DFT results

Q: What does r2SCAN+rVV10 give for C3Sb5As (R-3m)?
A: The net moment is 0.00 μB/formula unit.

Task: estimate the r2SCAN+rVV10 result for half-Heusler TaFeSb.
Answer: net magnetic moment 0.00 μB per formula unit

Q: What does LAK give for KV4O10 (Cmcm, No. 63)?
A: The net magnetic moment is 1.00 μB per formula unit.

Q: What does r2SCAN give for Rb3PbMn2F9 (P4/mmm, No. 123)?
A: The total magnetic moment is 0.00 μB per formula unit.

Task: estimate the HSE06 result for sodium hexafluoroantimonate (Fm-3m, No. 225).
Answer: total spin moment 0.00 μB per formula unit

Task: estimate the PBEsol result for TaFeRu2 (P4/mmm, No. 123) (remark: other calculations of this phase find no net moment).
Answer: magnetic moment 1.77 μB/formula unit

Q: What does r2SCAN give for Be3As2Se2 (I41/amd, No. 141)?
A: The magnetic moment per formula unit is 0.00 μB.

Q: What does r2SCAN+rVV10 give for IrAsS3 (P63mc, No. 186)?
A: The total magnetization is 0.00 μB per formula unit.

Task: estimate the r2SCAN+rVV10 result for Ag2Ga3Cl13 (P1, No. 1).
Answer: total spin moment 0.00 μB/formula unit

Q: What does HSE06 give for Li3SbS4 (I-42m)?
A: The total magnetic moment per formula unit is 0.00 μB.

Q: What does r2SCAN give for Sr4S3 (Pm-3m, No. 221)?
A: The net magnetic moment is 0.00 μB per formula unit.

Task: estimate the r2SCAN result for Co5Si2B (I4/mcm, No. 140).
Answer: magnetic moment per formula unit 5.17 μB

Task: estimate the r2SCAN result for LiBa3Cu5Ag (P21/m, No. 11).
Answer: total magnetic moment 0.00 μB per formula unit

Q: What does HSE06+D3 give for LiBiO2 (P4/nmm)?
A: The magnetic moment is 0.00 μB/formula unit.

Q: What does r2SCAN+rVV10 give for CdIn2Te3Se (P1, No. 1)?
A: The magnetic moment is 0.00 μB/formula unit.

Q: What does r2SCAN give for LiLa2Mg3 (R-3m, No. 166)?
A: The net magnetic moment is 0.00 μB/formula unit.

Task: estimate the r2SCAN+rVV10 result for NH4Cd2F5 (P21/m, No. 11).
Answer: net moment 0.00 μB/formula unit

Q: What does r2SCAN+rVV10 give for SrHfS4 (P42/mmc, No. 131)?
A: The net magnetic moment is 0.00 μB per formula unit.

Task: estimate the r2SCAN+rVV10 result for NaEu2InSe4 (Cmmm, No. 65) (remark: the magnetic order is undecided).
Answer: magnetic moment 13.73 μB/formula unit

Task: estimate the r2SCAN+rVV10 result for Ag2S3O6 (C2/c).
Answer: net moment 0.00 μB/formula unit

Q: What does HSE06 give for sodium nickel fluoride (Cmcm, No. 63) (remark: other calculations of this phase find no net moment)?
A: The net moment is 2.0 μB/formula unit.

Task: estimate the r2SCAN+U result for VPO4·H2O (C2/c).
Answer: net moment 2.00 μB/formula unit

Task: estimate the PBEsol result for CoPt7 (Fm-3m) (remark: doubtful).
Answer: total magnetic moment 3.83 μB per formula unit

Task: estimate the r2SCAN+U result for nickel arsenate (R-3m, No. 166).
Answer: total spin moment 0.00 μB/formula unit

Q: What does r2SCAN give for W2MnB2 (Immm)?
A: The magnetic moment per formula unit is 2.0 μB.

Task: estimate the r2SCAN result for Mn18Al24Pb5 (P4/mmm) (remark: the magnetic order is undecided).
Answer: magnetic moment 0.00 μB per formula unit

Task: estimate the r2SCAN+rVV10 result for calcium peroxide (Pa-3, No. 205).
Answer: total magnetic moment 0.00 μB/formula unit

Task: estimate the r2SCANh result for Au4SiO8 (I41/a, No. 88).
Answer: magnetic moment 0.00 μB per formula unit

Q: What does r2SCAN give for Ca4MgCdSb4 (Cm, No. 8)?
A: The net magnetic moment is 0.00 μB per formula unit.

Q: What does r2SCAN give for CaTiCl5 (C2/c, No. 15) (remark: another spin order may be lower)?
A: The net magnetic moment is 1.00 μB per formula unit.

Task: estimate the r2SCAN result for La3SbN (Pnma, No. 62) (remark: the magnetic order is undecided).
Answer: total magnetic moment 0.5 μB/formula unit

Q: What does r2SCAN give for UHf2ZrN4 (P-6m2, No. 187)?
A: The total magnetic moment is 2.44 μB per formula unit.